First-principles data

## PdRh₅ (P-3m1)
PBEsol+DMFT results
γ: 22.074 mJ/(mol K²)

## NbMoSSe3 (P3m1)
PBEsol+DMFT results
γ: 7.962 mJ/(mol K²)

## K5CdF8 (I-4)
DFT-r2SCAN results
energy above the hull (EAH): 43 meV atom⁻¹
cohesive energy of the solid: 3.50 eV per atom
DOS at the Fermi level: 0.77 per eV per atom
bare electronic specific heat coefficient γ: 25.3 mJ/(mol K²)
calculated density: 3.43 g cm⁻³

## MoVHf (Imma)
DFT-r2SCAN results
energy above the hull (EAH): 0.0 meV atom⁻¹
cohesive energy of the solid: 5.70 eV per atom
DOS at the Fermi level: 1.11 per eV per atom
bare electronic specific heat coefficient γ: 7.86 mJ/(mol K²)
calculated density: 10.62 g cm⁻³
heat of formation with spin-orbit effects included: -0.146 eV per atom

## Y3Ag3SbS8 (R-3m)
DFT-r2SCAN results
energy above the hull (EAH): 56 meV atom⁻¹
cohesive energy of the solid: 4.39 eV per atom
DOS at the Fermi level: 0.16 per eV per atom
bare electronic specific heat coefficient γ: 5.7 mJ/(mol K²)
calculated density: 4.73 g cm⁻³
heat of formation with spin-orbit effects included: -1.248 eV per atom

## Ga₂PdRh₄Fe (P4/mmm)
DFT-r2SCAN results
energy above the hull (EAH): 53 meV atom⁻¹
cohesive energy of the solid: 4.96 eV per atom
DOS at the Fermi level: 0.40 per eV per atom
bare electronic specific heat coefficient γ: 7.52 mJ/(mol K²)
calculated density: 10.74 g cm⁻³

## Al₂CuGd (Cmmm)
DFT-r2SCAN results
energy above the hull (EAH): 44 meV atom⁻¹
cohesive energy of the solid: 4.23 eV per atom
DOS at the Fermi level: 0.44 per eV per atom
bare electronic specific heat coefficient γ: 4.16 mJ/(mol K²)
calculated density: 5.94 g cm⁻³

## Pt₂MgBaO₆ (P-31m)
r²SCAN, harmonic results
edge wavenumber ratio ν_high/ν_low for the first gap in the r2SCAN lattice vibration spectrum (1 in the absence of a gap): 1.04
zero-point energy (ZPE) calculated with r2SCAN: 68.7 meV atom⁻¹
r2SCAN vibrational entropy at 298 K: 197 J/(mol K)

## RuFe₃Sr₄O₁₂ (P4/mmm)
r²SCAN+U results
energy above the hull (EAH): 7 meV atom⁻¹
DOS at the Fermi level: 0.05 per eV per atom
bare electronic specific heat coefficient γ: 2.6 mJ/(mol K²)
calculated density: 5.73 g cm⁻³

## BaSe3 (P-421m)
r²SCAN+rVV10, harmonic results
r2SCAN+rVV10 maximum phonon frequency ω_max: 255 cm^-1
r2SCAN vibrational entropy at 298 K: 172.0 J/(mol K)
r²SCAN minimum phonon frequency (negative if imaginary, otherwise set to 0): 0 cm^-1

## quadruple perovskite SmCu3Mn4O12 (Im-3)
r²SCAN+U results
energy above the hull (EAH): 0.0 meV atom⁻¹
DOS at the Fermi level: 0.14 per eV per atom
bare electronic specific heat coefficient γ: 6.8 mJ/(mol K²)
calculated density: 6.48 g cm⁻³
net magnetic moment excluding 4f moments: 10.00 μB per formula unit

## Re2BrCl8 (C2/m)
r²SCAN+rVV10 results
energy above the hull (EAH): 112 meV atom⁻¹
cohesive energy of the solid: 3.25 eV per atom
DOS at the Fermi level: 0.41 per eV per atom
bare electronic specific heat coefficient γ: 10.7 mJ/(mol K²)
calculated density: 4.19 g cm⁻³
heat of formation with spin-orbit effects included: -0.703 eV per atom